r2SCAN meta-GGA predicts that Pr₂Cu₂Cd (C2/m) has a bulk modulus K of 58 GPa.